First-principles data

Ba2InAlTe5 in Cmc2_1
functional: r²SCAN+rVV10
remark: without LO-TO splitting
highest-frequency Γ mode without LO–TO splitting: 348 1/cm

Ag2MgGeS4 in Pmn2_1, at 300 K
functional: DFT-r2SCAN
50% thermal conductivity accumulation frequency: 27 1/cm
90% thermal conductivity accumulation frequency: 122 1/cm

Mg3Ag6In2 in C2/m
functional: DFT-r2SCAN
width of the hyperbolic frequency range: 0.00 eV
mean ε2 over 800–2500 nm (interband only, no Drude term): 37

Ba2P in P6_3/mmc
functional: r²SCAN+rVV10
exfoliation energy: 42.4 meV/Å^2
exfoliation energy without dispersion correction: 36.5 meV/Å^2

ICl in P2_1/c
functional: LAK
E_f: -0.2 eV per atom
experimental value: formation enthalpy = -8.4 kcal/mol (298 K)

Sc4CN in P2/m
functional: DFT-r2SCAN
number of interstitial electrons per formula unit: 0.22

glassy Y40O60, Ni at an interstitial site (Ni_i), mean over sites
functional: DFT-HSE06
remark: this method missed its lab check; a learned potential made the glass
ε_vert(+3→+2) − E_VBM: 2.16 eV
vertical CTL (+3 → +2) depth from the CBM: 3.01 eV
ε_vert(+2→+1) − E_VBM: 4.23 eV
vertical CTL (+2 → +1) depth from the CBM: 0.95 eV
ε_vert(+1→+2) − E_VBM: 1.24 eV
vertical CTL (+1 → +2) depth from the CBM: 3.94 eV

C24H28LiN8PrS4 in I-4
functional: r²SCAN+rVV10
⟨V_Bader⟩(Li): 3.9 Å3
⟨V_Bader⟩(Pr): 18.9 Å3
⟨V_Bader⟩(C): 9.1 Å3
⟨V_Bader⟩(N): 14.9 Å3
⟨V_Bader⟩(H): 6.4 Å3
⟨V_Bader⟩(S): 30.2 Å3

LiGaBr4 in P2_1/c, electrons
functional: r²SCAN+SOC
S (300 K, doping 1e+18 cm⁻³): -430 uV/K
S (300 K, doping 1e+19 cm⁻³): -238 uV/K
S (300 K, doping 1e+20 cm⁻³): -84 uV/K
S (300 K, doping 1e+21 cm⁻³): -48 uV/K

ZrNiP in P6_3/mmc
functional: DFT-r2SCAN
⟨V_Bader⟩(Zr): 13.3 Å3
⟨V_Bader⟩(Ni): 13.3 Å3
⟨V_Bader⟩(P): 17.5 Å3

ScV5Ge5 in C2/m
functional: DFT-r2SCAN
E_f: -0.5 eV per atom

BiCoO(AsO4) in P-1, at 600 K
functional: r²SCAN+U
50% thermal conductivity accumulation frequency: 39 1/cm
90% thermal conductivity accumulation frequency: 170 1/cm

MnPdF6 in R-3
functional: DFT-r2SCAN
bulk modulus K: 42 GPa

vertical BiITe/tin disulfide heterostructure of monolayers
functional: r²SCAN+rVV10 with HSE06 band edges
conduction-band offset (BiITe minus SnS2): 0.227 eV

YTaIr2Sb2 in I-42d
functional: DFT-r2SCAN
net magnetic moment μ: 0.0 μ_B/atom

glassy 70SiO2–30CaO (mol%)
functional: r²SCAN+rVV10
remark: a learned potential made the glass; this method failed its lab check; its conductivities tend to be low
Allen–Feldman thermal conductivity κAF at T = 100 K: 0.427 W/mK
Allen–Feldman thermal conductivity κAF at T = 150 K: 0.577 W/mK
Allen–Feldman thermal conductivity κAF at T = 200 K: 0.677 W/mK
Allen–Feldman thermal conductivity κAF at T = 250 K: 0.748 W/mK
Allen–Feldman thermal conductivity κAF at T = 400 K: 0.871 W/mK
Allen–Feldman thermal conductivity κAF at T = 500 K: 0.915 W/mK

Ag6SnBi in Pmm2
functional: DFT-r2SCAN
color coordinate L*: 85
CIELAB a*: 2
CIE b*: 3
C* value in CIELAB color space: 3

MgNiSiO4 in Pnma, at 300 K
functional: r²SCAN+U
grain-interior phonon thermal conductivity parallel to a at 100 nm grain size: 5.0 W/mK
lattice thermal conductivity along the b axis within a single 100 nm grain: 7.5 W/mK
single-grain lattice thermal conductivity κl (c axis, 100 nm grain): 7.9 W/mK

CaHgF5 in C2/c
functional: DFT-r2SCAN
average spin moment ms per Hg site including the moments it induces: 1 μB

NaSCN in Pnma
functional: DD-RSH-CAM
calculated energy by which the lowest direct gap exceeds the band gap with the DD-RSH-CAM functional: 0.00 eV

CrB-type ScGa, (100) facet, 7.9 Å film
functional: DFT-HSE06
density of states within about 0.2 eV of the Fermi energy: 0.727 states/eV per atom

CsKScInCl6 in R3
functional: SCAN+rVV10
remark: doubtful
electron effective mass m*: 1.60 m0

In2Ti3S6 in P-1
functional: DFT-r2SCAN
zz component of the In electric-field-gradient tensor in its principal axis system: -6.36 ×10²¹ V/m²
EFG asymmetry parameter η at the In site: 0.45
magnitude of the In quadrupole coupling constant: 119 MHz
highest-frequency In NQR line: 19.5 MHz

Y2Se3 in C2/m, holes
functional: r²SCAN+SOC
maximum PF/τ at 300 K: 5.4 ×10¹⁰ W/(m K² s)
maximum PF/τ at 600 K: 15 ×10¹⁰ W/(m K² s)
maximum PF/τ at 900 K: 26 ×10¹⁰ W/(m K² s)

Sc2WB6 in P6/mmm
functional: DFT-r2SCAN
average Bader charge of Sc: 1.55 e
average Bader charge of W: 1.09 e
average Bader charge of B: -0.70 e

Al6PAs5 in P-4m2, at 3 GPa
functional: PET-OMat-S (machine-learned potential)
mean phonon thermal conductivity κph at a temperature of 300 K: 46.23 W/mK
κph(300 K) perpendicular to the c axis: 50.44 W/mK
κL along the c axis at 300 K: 37.80 W/mK
average lattice thermal conductivity of the isotopically pure crystal at 300 K: 46.23 W/mK

hexagonal Sc3In in P63/mmc
functional: DFT-r2SCAN
⟨V_Bader⟩(Sc): 16.2 Å3
⟨V_Bader⟩(In): 40.4 Å3

Ca2RhRuO6 in P21/c
functional: DFT-r2SCAN
bulk modulus K: 186 GPa

BaBiSbO6 in P312
functional: DFT-r2SCAN
atomic volume: 17 Å3/atom

CsMnScSe3 in Cmcm
functional: r²SCAN+rVV10
m*_DOS (electrons): 3.0 m0
effective density of states in the conduction band at 300 K: 1.3e+20 cm⁻³
energy separation to the next conduction band of the same spin: 0.08 eV
hole effective mass: 4.0 m0
valence-band density-of-states effective mass: 7.8 m0
valence band effective density of states Nv at 300 K: 5.5e+20 cm⁻³

InSb2Se3 in P-3m1, Sb-site As (As_Sb) (3-fold site), 1 in 12
functional: PET-OMat-S+D3(BJ) (machine-learned potential)
energy of substitution: -0.1 eV

TlHCl in I4/mmm
functional: DFT-r2SCAN
remark: doubtful: two programs disagree under PBEsol
frequency of the lowest Γ-point optical mode (negative values denote imaginary frequencies): 26.13 1/cm
refractive index difference ne − no: -0.206